Calculated properties

r2SCAN shifted to the HSE06 gap predicts that Sr2P7Br (P2_13) has a direct absorption edge (α = 10 μm⁻¹) of 3.08 eV, an α at 589 nm (direct transitions only) of 0.00 per μm and an ideal PCE at 0.5 μm absorber thickness (direct transitions only) of 5.7 %. r2SCAN shifted to the HSE06 gap predicts that LiSr2IO6 (Fm-3m) has a direct absorption edge (α = 10 μm⁻¹) of 5.86 eV, an α at 589 nm (direct transitions only) of 0.00 per μm and an ideal PCE at 0.5 μm absorber thickness (direct transitions only) of 0.0 %. r2SCAN+U shifted to the HSE06 gap gives rock-salt manganese(II) oxide a direct absorption edge (α = 10 μm⁻¹) of 4.70 eV, an α at 589 nm (direct transitions only) of 0.00 per μm and an ideal PCE at 0.5 μm absorber thickness (direct transitions only) of 0.5 %. r2SCAN+rVV10 shifted to the HSE06 gap gives the francium rubidium scandium iodide Fr2RbScI6 (Fm-3m) a direct absorption edge (α = 10 μm⁻¹) of 3.98 eV, an α at 589 nm (direct transitions only) of 0.00 per μm and an ideal PCE at 0.5 μm absorber thickness (direct transitions only) of 0.4 %. r2SCAN+rVV10 shifted to the HSE06 gap gives Cs2Pb2SeS2 (C2/m) a direct absorption edge (α = 10 μm⁻¹) of 2.36 eV and an α at 589 nm (direct transitions only) of 4.0 per μm. r2SCAN shifted to the HSE06 gap gives the radium thorium oxide Ra6ThO8 (Fm-3m) a direct absorption edge (α = 10 μm⁻¹) of 4.58 eV, an α at 589 nm (direct transitions only) of 0.00 per μm and an ideal PCE at 0.5 μm absorber thickness (direct transitions only) of 0.3 %. r2SCAN+rVV10 shifted to the HSE06 gap predicts that Li3PSe4 (lithium tetraselenophosphate) (P-43m) has a direct absorption edge (α = 10 μm⁻¹) of 4.08 eV, an α at 589 nm (direct transitions only) of 0.00 per μm and an ideal PCE at 0.5 μm absorber thickness (direct transitions only) of 0.6 %. r2SCAN+rVV10 shifted to the HSE06 gap predicts that Cs2EuSnCl6 (Fm-3m) has a direct absorption edge (α = 10 μm⁻¹) of 3.01 eV, an α at 589 nm (direct transitions only) of 0.00 per μm and an ideal PCE at 0.5 μm absorber thickness (direct transitions only) of 6.2 %. r2SCAN shifted to the HSE06 gap gives the strontium platinum nitride Sr2PtN2 (I4/mmm) a direct absorption edge (α = 10 μm⁻¹) of 1.95 eV and an ideal PCE at 0.5 μm absorber thickness (direct transitions only) of 23.5 %. r2SCAN shifted to the HSE06 gap gives NaLi3TiS4 (P-43m) a direct absorption edge (α = 10 μm⁻¹) of 4.16 eV, an α at 589 nm (direct transitions only) of 0.00 per μm and an ideal PCE at 0.5 μm absorber thickness (direct transitions only) of 0.0 %. r2SCAN+rVV10 shifted to the HSE06 gap predicts that Ca2GeTe3 (Immm) has a direct absorption edge (α = 10 μm⁻¹) of 1.62 eV, an α at 589 nm (direct transitions only) of 32 per μm and an ideal PCE at 0.5 μm absorber thickness (direct transitions only) of 30.6 %. r2SCAN shifted to the HSE06 gap predicts that cubic calcium titanate has a direct absorption edge (α = 10 μm⁻¹) of 4.23 eV, an α at 589 nm (direct transitions only) of 0.00 per μm and an ideal PCE at 0.5 μm absorber thickness (direct transitions only) of 0.1 %. r2SCAN+rVV10 shifted to the HSE06 gap gives the francium potassium lanthanum bromide Fr2KLaBr6 (Fm-3m) a direct absorption edge (α = 10 μm⁻¹) of 5.50 eV, an α at 589 nm (direct transitions only) of 0.00 per μm and an ideal PCE at 0.5 μm absorber thickness (direct transitions only) of 0.0 %. r2SCAN+rVV10 shifted to the HSE06 gap gives C18H8B2N4S4 (P-1) a direct absorption edge (α = 10 μm⁻¹) of 1.83 eV and an ideal PCE at 0.5 μm absorber thickness (direct transitions only) of 19.7 %. r2SCAN+rVV10 shifted to the HSE06 gap gives Rb2LiPCl6 (Fm-3m) a direct absorption edge (α = 10 μm⁻¹) of 3.78 eV, an α at 589 nm (direct transitions only) of 0.00 per μm and an ideal PCE at 0.5 μm absorber thickness (direct transitions only) of 0.3 %. r2SCAN+U+rVV10 shifted to the HSE06 gap gives RbAgMnCl5 (C2/c) a direct absorption edge (α = 10 μm⁻¹) of 1.16 eV and an ideal PCE at 0.5 μm absorber thickness (direct transitions only) of 32.6 %.